DFT results

[DFT-r2SCAN] CaCoIrSi₂ (space group I-4m2, #119): ωp = 4.3 eV, root mean square electron velocity on the Fermi surface = 0.62 ×10⁶ m/s, N(EF) for both spins = 0.29 per eV per atom, electron–phonon coupling constant λ = 0.20, transport electron-phonon coupling constant = 0.20, λtr-weighted median phonon energy = 24 meV
[DFT-PBEsol] Nb₃P (space group P4₂/n, #86): ωp = 2.0 eV, root mean square electron velocity on the Fermi surface = 0.19 ×10⁶ m/s, ω_log = 19 meV, coupling-weighted RMS phonon energy = 23 meV, Eliashberg function moment 2∫ω α²F(ω) dω = 270 meV², λ-weighted median phonon energy = 20 meV